Y2La2GeH2TeS2 [R3m] by optB86b-vdW -> volume of the conventional unit cell (hexagonal axes) 640.2 Å³, number of atoms in the cell 30
MnBa2TlCl8 [P-1] by r2SCAN+U+rVV10 -> volume of the unit cell (12 atoms) 334.0 Å³
In2TeSe2 [Cc] by r2SCAN+rVV10 -> volume of the conventional unit cell (20 atoms) 629.0 Å³
tungsten mononitride (WN) [Pnma] by mBEEF -> unit cell volume 79.42 Å³, number of atoms in the cell 8